Computed values

YSc$_2$Pt$_3$ (P4/mmm) was studied in DFT-r2SCAN, where its E_above_hull equals 44 meV per atom, its cohesive energy equals 6.16 eV atom⁻¹, its Fermi-level density of states equals 0.57 per eV per atom, its γ$_{band}$ equals 8.04 mJ/(mol K²), its density equals 11.25 g/cm3 and its formation energy with SOC equals -1.264 eV atom⁻¹.

Within r²SCAN, quasi-harmonic to first order, at constant pressure, with the electrons' part, if any, Ti2In2N (R-3m) is found to have a heat capacity at constant pressure at room temperature (r2SCAN) of 112.0 J/(mol K).

Within DFT-r2SCAN, Sr$_2$Al$_2$SiO$_7$ (P2$_1$) is found to have a heat capacity C$_v$ at 50 K of 31 J/(mol K), a heat capacity C$_v$ at 100 K of 86 J/(mol K), a heat capacity C$_v$ at 200 K of 162 J/(mol K), a heat capacity C$_v$ at 298 K of 208 J/(mol K), a heat capacity C$_v$ at 600 K of 266 J/(mol K) and a heat capacity C$_v$ at 1000 K of 287 J/(mol K).

Zr$_2$TiIr$_3$ (Imma) was studied in DFT-r2SCAN, where its E_above_hull equals 75 meV per atom, its cohesive energy equals 7.16 eV atom⁻¹, its Fermi-level density of states equals 0.43 per eV per atom, its γ$_{band}$ equals 6.06 mJ/(mol K²), its density equals 13.43 g/cm3 and its formation energy with SOC equals -0.914 eV atom⁻¹.

Within PBEsol+DMFT, BiNiO$_3$ (R3c) is found to have a Sommerfeld coefficient γ of 12.410 mJ/(mol K²).

Within DFT-r2SCAN, YNi$_4$Zn (P-6m2) is found to have an E_above_hull of 23 meV per atom, a cohesive energy of 4.37 eV atom⁻¹, a Fermi-level density of states of 0.81 per eV per atom, a γ$_{band}$ of 11.40 mJ/(mol K²) and a density of 7.84 g/cm3.

InGa$_2$AlAs$_4$ (I-4) was studied in DFT-r2SCAN, where its lowest zone-center optical phonon frequency (negative if imaginary) equals 77.16 1/cm, its isotropically averaged linear thermal expansion coefficient (TEC) at room temperature equals 5.430 ppm/°C, its macroscopic Grüneisen parameter at room temperature equals 0.712, its Cp (300 K) equals 184.96 J/(mol K) and its S_298.15 equals 257.12 J/(mol K).

Within r²SCAN+rVV10, Ba2ZnScSe5 (Cmc21) is found to have an E_above_hull of 84 meV per atom, a cohesive energy of 4.40 eV atom⁻¹, a Fermi-level density of states of 0.52 per eV per atom, a γ$_{band}$ of 11.07 mJ/(mol K²) and a density of 5.23 g/cm3.

Mg8Ni (I4/mmm) was studied in DFT-r2SCAN, where its E_above_hull equals 65 meV per atom, its cohesive energy equals 2.01 eV atom⁻¹, its Fermi-level density of states equals 0.35 per eV per atom, its γ$_{band}$ equals 7.38 mJ/(mol K²) and its density equals 2.31 g/cm3.

BaIrGe (P2$_1$3) was studied in DFT-r2SCAN, where its cohesive energy equals 5.01 eV atom⁻¹, its Fermi-level density of states equals 0.70 per eV per atom, its γ$_{band}$ equals 4.98 mJ/(mol K²), its density equals 8.65 g/cm3 and its formation energy with SOC equals -0.641 eV atom⁻¹.

Fe$_2$Ni$_5$Ga (P4/mmm) was studied in r²SCAN, harmonic, where its ω$_{upper}$/ω$_{lower}$ of the lowest phonon gap (r2SCAN, 1 if none) equals 1, its r2SCAN ZPE equals 36.7 meV per atom and its r2SCAN vibrational entropy at 298 K equals 227.2 J/(mol K).

Mg$_2$SiSe$_4$ (I-42m) was studied in r²SCAN+rVV10, where its S$_{vib}$(50 K) equals 33.6 J/(mol K), its S$_{vib}$(100 K) equals 85.4 J/(mol K), its S$_{vib}$(200 K) equals 169.4 J/(mol K), its S$_{vib}$(298 K) equals 229.6 J/(mol K), its S$_{vib}$(600 K) equals 344.4 J/(mol K) and its S$_{vib}$(1000 K) equals 432.6 J/(mol K).

Within r²SCAN+rVV10, Ba3AgAs4 (Immm) is found to have an E_above_hull of 105 meV per atom, a cohesive energy of 3.73 eV atom⁻¹, a Fermi-level density of states of 0.20 per eV per atom, a γ$_{band}$ of 3.76 mJ/(mol K²) and a density of 5.41 g/cm3.

Li$_3$Cd$_2$IrO$_6$ (C2/m) was studied in DFT-r2SCAN, where its E_above_hull equals 70 meV per atom, its cohesive energy equals 4.04 eV atom⁻¹, its Fermi-level density of states equals 0.15 per eV per atom, its γ$_{band}$ equals 4.3 mJ/(mol K²), its density equals 6.71 g/cm3 and its formation energy with SOC equals -1.467 eV atom⁻¹.

Within r²SCAN+rVV10, harmonic, at constant volume, BiScO4 (P2/c) is found to have a r²SCAN-calculated harmonic lattice heat capacity C$_v$ at 298 K of 115.2 J/(mol K).

Within PBEsol+DMFT, Sc$_3$NiZn$_2$ (P4/mmm) is found to have a Sommerfeld coefficient γ of 10.854 mJ/(mol K²).